DFT-r2SCAN predicts that Gd₂W₃O₁₂ [No. 32] has a total spin moment per formula unit of 0.00 μB.
DFT-r2SCAN gives Mg₂MnRuAl₂ [No. 65] (remark: another spin order may be lower) a total spin moment per formula unit of 3.15 μB.
WC predicts that AgNi₂Co₃ [No. 123] (remark: another spin order may be lower) has a total spin moment per formula unit of 6.54 μB.
r2SCAN+rVV10 predicts that Sr3Nb6O11 [P-3m1] has a total spin moment per formula unit of 0.00 μB.
r2SCAN+U predicts that Sr₃YCrO₆ [No. 167] has a total spin moment per formula unit of 0.00 μB.
DFT-r2SCAN predicts that Sr₃NTe [No. 63] has a total spin moment per formula unit of 0.00 μB.
r2SCAN+rVV10 predicts that Nd5Bi3 [P63/mcm] (remark: 4f moments left out) has a total spin moment per formula unit of 0.00 μB.
DFT-PBEsol predicts that Sr₅Hg₂ [No. 15] has a total spin moment per formula unit of 0.00 μB.